First-principles data

* Hf6FeCo in Amm2: r²SCAN Hf–Co nearest-neighbor distance 2.58 Å, Hf–Fe nearest-neighbor distance 2.59 Å
* Sc5GeSe5 in C2/m: r2SCAN+rVV10 mean atomic volume 21.9 Å³/atom
* β-Si3N4 in P63/m, P on Si's site next to a vacancy of Si: r²SCAN (remark: P_Si–v_Si(-5) may not be converged; P_Si–v_Si can rearrange into a lower defect) metastable (5-/4-) defect level above the top of the valence band 4.45 eV
* K2TiO3 (potassium metatitanate) in Cmcm, (001) facet: r²SCAN surface energy γ 0.63 J/m2
* Mg3Ga2Al2 in Immm: r²SCAN elastic tensor component C11 79.2 GPa, elastic tensor component C12 44.6 GPa, elastic tensor component C13 35.9 GPa, elastic tensor component C22 92.0 GPa, elastic tensor component C23 50.3 GPa, elastic tensor component C33 108 GPa
* Ti4CrSb2 in I4/mcm: r2SCAN + spin-orbit coupling magnetocrystalline anisotropy constant 0.024 MJ/m³
* TaRuIrPt in Pmmm: r²SCAN mean atomic volume 14.9 Å³/atom
* amorphous Te0.36Sb0.33Ge0.31: r2SCAN+rVV10 (remark: a learned potential made the glass; this method failed its lab check; its conductivities tend to be low) Allen–Feldman thermal conductivity κ_AF at T = 100 K 0.152 W/(m K), Allen–Feldman thermal conductivity κ_AF at T = 150 K 0.158 W/(m K), Allen–Feldman thermal conductivity κ_AF at T = 200 K 0.161 W/(m K), Allen–Feldman thermal conductivity κ_AF at T = 250 K 0.162 W/(m K), Allen–Feldman thermal conductivity κ_AF at T = 400 K 0.163 W/(m K), Allen–Feldman thermal conductivity κ_AF at T = 500 K 0.164 W/(m K)
* clinopyroxene CaZnGe2O6 in C2/c, Ge vacancy: r2SCAN with HSE06 band edges no-phonon line energy for hole trapping by the defect in charge state -1 2.29 eV, lattice relaxation energy for hole capture by the -1 charge state 1.31 eV, ΔE_b (classical, nonradiative hole capture, q = -1) 0.18 eV
* Hf2Ru3Sb2 in R3m, CB electrons: r2SCAN + spin-orbit coupling (remark: The undoped crystal's own electrons and holes change the coefficient by 10 μV/K or more up to 10¹⁹ per cm³ at 600 K and up to 10²⁰ at 900 K, and the second set's often at heavier doping and lower temperature too. Those values, of which some even have their sign reversed, hang on the gap, and on giving electrons and holes the same relaxation time. HSE06 gives these bands a gap of 1.05 eV) Seebeck coefficient (1e+18 cm⁻³ doping, 600 K) 79 uV/K, Seebeck coefficient (1e+19 cm⁻³ doping, 600 K) -633 uV/K, Seebeck coefficient (1e+20 cm⁻³ doping, 600 K) -468 uV/K, Seebeck coefficient (1e+21 cm⁻³ doping, 600 K) -271 uV/K
* ordered Mg0.25Zn0.75O in Pmn21: r²SCAN temperature derivative of the valence band maximum energy at 300 K without thermal expansion 0.23 meV/K, shift of the valence band top due to zero-point vibrations in a fixed cell 185 meV, VBM renormalization at 300 K without thermal expansion 222 meV
* NbFe8Al3 in P3m1: r2SCAN + spin-orbit coupling net spin magnetization 1.26 T
* Hf2RhAu3 in P4mm, -1% uniaxial strain along [110]: r²SCAN softest optical mode frequency at q = 0 (negative if unstable) 67.94 cm-1
* Ni2AuGa in P4/mmm: SevenNet-0 (machine-learned potential) Voigt–Reuss–Hill shear modulus 33.59 GPa, E_VRH 93.71 GPa, elastic constant C11 183.2 GPa, elastic constant C12 117.1 GPa, elastic constant C13 138.2 GPa, elastic constant C33 190.9 GPa
* NiO (nickel(II) oxide) in Fm-3m: r2SCANh unit-cell parameter a 4.162 Å; vs experimental value: a = 4.17 Å (cubic, 273 K)
* BaSnS2 in P21/c, on the r2SCAN+rVV10 structure: DD-RSH-CAM with spin-orbit coupling theoretical direct band gap 2.81 eV; vs experimental value: band gap = 2.4 eV (monoclinic)
* GaS (gallium(II) sulfide) in P63/mmc, started as NiAs type: r2SCAN+D3(BJ) density of states within about 0.2 eV of the Fermi energy 0.267 states/eV per atom, ⟨v_F⟩ 8.753 10⁵ m/s, ΔE (vs. R-3m phase) 365.9 meV per atom
* BaPu(AsO4)2 in C2/m: r²SCAN unsigned on-site spin magnetic moment (Pu, w/ SOC) 3.35 μ_B, net spin moment with SOC 3.85 μB per formula unit
* Cs2RbPF6 in Fm-3m: GGA-PBEsol mean atomic volume 19.9 Å³/atom
* orthorhombic antiperovskite Ca3GeO in Pnma: r2SCAN + spin-orbit coupling (remark: The undoped crystal's own electrons and holes change the coefficient by 10 μV/K or more up to 10¹⁸ per cm³ at 600 K and up to 10¹⁹ at 900 K, and the second set's often at heavier doping and lower temperature too. Those values hang on the gap, and on giving electrons and holes the same relaxation time. r2SCAN usually makes a gap too narrow. HSE06 gives these bands a gap of 0.65 eV) number density of carriers of each sign without doping at 300 K 2.4e+15 cm⁻³, number density of carriers of each sign without doping at 600 K 3.9e+17 cm⁻³, number density of carriers of each sign without doping at 900 K 3.1e+18 cm⁻³
* MnAl2I2Br6 in C2/m: r2SCAN+U+rVV10 energy above the convex hull 21 meV per atom, mass density 3.76 g/cc, energy of formation including the spin-orbit interaction -1.108 eV per atom
* Sc1.5Gd0.5O3 in Ia-3, disordered solid solution: r²SCAN average magnitude of the local Gd spin moment (atomic spheres) 6.82 μ_B
* wurtzite aluminum nitride, sulfur incorporated on the nitrogen sublattice complexed with carbon incorporated on the nitrogen sublattice: r²SCAN association energy (C_N^{•} + S_N^{•} → (C_N–S_N)^{••}, positive = bound) -0.23 eV, association energy (C_N^{×} + S_N^{•} → (C_N–S_N)^{•}, positive = bound) 0.23 eV, association energy (C_N′ + S_N^{•} → (C_N–S_N)^{×}, positive = bound) 0.59 eV
* Cu3MnCr8Se16 in R3m: r²SCAN Cu 3d partial density of states at the Fermi level per eV per Cu atom 0.39, Mn 3d partial density of states at the Fermi level per eV per Mn atom 0.16, Cr 3d partial density of states at the Fermi level per eV per Cr atom 0.22, Se 4p partial density of states at the Fermi level per eV per Se atom 0.38